Computed values

PBEsol gives hexagonal Ag<sub>6</sub>ZnGa in #187 (3 GPa) (remark: doubtful: the k-mesh, or the interpolation on it, may be too coarse) a density of states within about 0.2 eV of the Fermi level of 0.275 states/eV per atom. PBEsol gives tetragonal Sc<sub>4</sub>ZrCd<sub>5</sub> in #123 a density of states within about 0.2 eV of the Fermi level of 1.071 states/eV per atom, a shear modulus (Hill average) of 35.02 GPa, a Young's modulus (Hill average) of 91.79 GPa, an elastic constant C11 of 99.65 GPa, an elastic constant C12 of 70.44 GPa and an elastic constant C13 of 72.36 GPa. HISS gives VMn2Si in Fm-3m (at 7.5 GPa) a density of states within about 0.2 eV of the Fermi level of 0.527 states/eV per atom and a mean Fermi velocity of 3.607 10⁵ m/s. MS-B86bl gives tetragonal ordered Hf<sub>0.5</sub>Zr<sub>1.5</sub>Ag in #99 a density of states within about 0.2 eV of the Fermi level of 0.519 states/eV per atom. HISS+SOC predicts that tetragonal Zr<sub>2</sub>GaSb<sub>3</sub> in #115 (+1.2% shear, axes [100] and [001]) has a density of states within about 0.2 eV of the Fermi level of 0.281 states/eV per atom, an energy relative to the unstrained cell of 0.759 meV/atom and a shear stress of 0.872 GPa. r2SCAN gives the (110) tetragonal Rh<sub>8</sub>Cu surface in #139 (16.9 Å thin film) a density of states within about 0.2 eV of the Fermi level of 1.645 states/eV per atom. HSE06 predicts that L12 Fe<sub>3</sub>Pt ((110) biaxial strain, ε<sub>∥</sub> = +2.4%, ε<sub>⊥</sub> = 0) has a density of states within about 0.2 eV of the Fermi level of 0.310 states/eV per atom, a spin polarisation near the Fermi level of -40.72 % and a largest spin moment on one atom of 3.334 μB. When unstrained Fe3Pt (Cu3Au type, Pm-3m) is measured, the ordered moment is 2.7 μB (for Fe, 4.2 K, atomically ordered). vdW-DF2 predicts that tetragonal AlSc<sub>3</sub>Ru<sub>2</sub> in #123 (with the lattice vectors of MgSc<sub>3</sub>Ru<sub>2</sub>) has a density of states within about 0.2 eV of the Fermi level of 0.567 states/eV per atom. rMS-RPBEl predicts that tetragonal CaCuAs in #129 has a density of states within about 0.2 eV of the Fermi level of 0.073 states/eV per atom and an energy relative to the P63/mmc structure of 80.64 meV/atom. HSE06 predicts that SrZnAgSn2 in I-4m2 (on the lattice of SrMgAgSn2) has a density of states within about 0.2 eV of the Fermi level of 0.205 states/eV per atom. LDA gives tetragonal LaRhNiP<sub>2</sub> in #119 a density of states within about 0.2 eV of the Fermi level of 0.741 states/eV per atom. rev-vdW-DF2 gives tetragonal SrZrPd<sub>2</sub> in #123 a density of states within about 0.2 eV of the Fermi level of 0.661 states/eV per atom. r2SCAN gives rhombohedral FeCu<sub>2</sub>Al<sub>4</sub> in #166 a density of states within about 0.2 eV of the Fermi level of 0.323 states/eV per atom. PBEsol gives trigonal YScAu<sub>2</sub>Ge<sub>2</sub> in #156 a density of states within about 0.2 eV of the Fermi level of 0.291 states/eV per atom, a shear modulus (Hill average) of 52.80 GPa, a Young's modulus (Hill average) of 136.4 GPa, an elastic constant C11 of 199.0 GPa, an elastic constant C12 of 109.4 GPa and an elastic constant C13 of 62.70 GPa. vdW-DF-cx predicts that orthorhombic HfRh<sub>5</sub> in #65 ((100) biaxial strain, ε<sub>∥</sub> = +3%, ε<sub>⊥</sub> = 0) has a density of states within about 0.2 eV of the Fermi level of 1.233 states/eV per atom. r2SCAN+SOC predicts that tetragonal Mg<sub>2</sub>TiGa in #123 has a density of states within about 0.2 eV of the Fermi level of 0.542 states/eV per atom.